DFT results

r²SCAN+rVV10 run on Sc2TiZnN (P4/mmm), -4.5% uniaxial strain along [001] finished: DOS near EF (about ±0.2 eV) = 0.571 states/eV per atom
DFT (PBEsol) run on MnAl (No. 221), -0.8% biaxial strain in the (110) plane finished: DOS near EF (about ±0.2 eV) = 1.056 states/eV per atom, mean Fermi velocity ⟨vF⟩ = 2.616 10⁵ m/s, spin polarisation in the vicinity of the Fermi level = -83.63 %, maximum site-projected spin moment = 1.828 μB, mean in-plane stress σ∥ (positive = tensile) = -2.501 GPa [experimental value: unstrained MnAl (τ, P4/mmm): ordered moment 1.94 μB (for Mn)]
hybrid DFT (HSE06) run on Zn4HgSeTe4 (I4mm) finished: DOS near EF (about ±0.2 eV) = 0.190 states/eV per atom
DFT-LDA run on CaLa2Te3 (No. 164) finished: DOS near EF (about ±0.2 eV) = 0.486 states/eV per atom